Simulation summary

When YAgZnF6 (P-31c) is calculated with HSE06, the calculated E$_g$ is 4.60 eV.
We ran r2SCAN on NpNi2Si2 (I4/mmm) and found that its lowest bulk plasmon energy is 17.47 eV, its fraction of incident sunlight absorbed by an opaque specimen is 47 %, its daylight transmittance of a 10 nm film is 35 % and its mean interband ε″ (800–2500 nm) is 30.